First-principles data

r²SCAN+rVV10 predicts that La8PSe4S3 (space group R-3m) has a minimum lanthanum–phosphorus bond distance d_min of 2.92 Å, a minimum lanthanum–sulfur bond distance d_min of 2.93 Å and a minimum lanthanum–selenium bond distance d_min of 3.07 Å.
r2SCAN predicts that LaMnRhSi2 (space group I-4m2) has a minimum manganese–silicon bond distance d_min of 2.46 Å, a minimum rhodium–silicon bond distance d_min of 2.46 Å and a minimum lanthanum–silicon bond distance d_min of 3.18 Å.
r2SCAN predicts that orthorhombic intermetallic MnPd2Au3 (space group Fddd) has a minimum palladium–gold bond distance d_min of 2.82 Å, a nearest-neighbour Au–Au distance of 2.83 Å and a minimum manganese–gold bond distance d_min of 2.83 Å.
r²SCAN+rVV10 predicts that monoclinic thallium promethium thulium selenide (Tl3Pm2TmSe6) (space group C2/m) has a minimum thulium–selenium bond distance d_min of 2.83 Å, a minimum promethium–selenium bond distance d_min of 2.93 Å and a minimum thallium–selenium bond distance d_min of 3.27 Å.
r²SCAN+rVV10 gives tetragonal K2TiI2Cl4 (space group I4/mmm) a minimum titanium–chlorine bond distance d_min of 2.32 Å, a minimum titanium–iodine bond distance d_min of 2.79 Å and a minimum potassium–iodine bond distance d_min of 3.58 Å.
r²SCAN+U+rVV10 gives monoclinic indium vanadium chloride (InVCl4) (space group C2/c) a minimum vanadium–chlorine bond distance d_min of 2.34 Å and a minimum indium–chlorine bond distance d_min of 3.01 Å.
r2SCAN predicts that hexagonal cerium cobalt boride (Ce2Co5B2) (space group P63/mmc) has a minimum cobalt–boron bond distance d_min of 2.00 Å, a nearest-neighbour Co–Co distance of 2.48 Å and a minimum cerium–cobalt bond distance d_min of 2.84 Å.
r²SCAN+rVV10 gives Cs2Ce2SnS6 (space group C2/m) a minimum cerium–sulfur bond distance d_min of 2.74 Å, a minimum tin–sulfur bond distance d_min of 2.86 Å and a minimum cesium–sulfur bond distance d_min of 3.50 Å.
r2SCAN gives orthorhombic NaClF5 (space group Cmcm) a minimum chlorine–fluorine bond distance d_min of 1.77 Å and a minimum sodium–fluorine bond distance d_min of 2.26 Å.
r2SCAN predicts that orthorhombic NbPN3 (space group Amm2) has a minimum phosphorus–nitrogen bond distance d_min of 1.60 Å and a minimum niobium–nitrogen bond distance d_min of 2.06 Å.
r²SCAN+rVV10 gives monoclinic rubidium yttrium neptunium telluride (Rb3YNp2Te6) (space group C2/m) a minimum yttrium–tellurium bond distance d_min of 3.11 Å, a minimum neptunium–tellurium bond distance d_min of 3.17 Å and a minimum rubidium–tellurium bond distance d_min of 3.61 Å.
r²SCAN+rVV10 predicts that triclinic C9H16B9NO (space group P-1) has a minimum hydrogen–nitrogen bond distance d_min of 1.01 Å, a minimum carbon–hydrogen bond distance d_min of 1.08 Å, a minimum hydrogen–boron bond distance d_min of 1.19 Å, a minimum carbon–oxygen bond distance d_min of 1.31 Å, a nearest-neighbour C–C distance of 1.38 Å and a minimum boron–nitrogen bond distance d_min of 1.51 Å.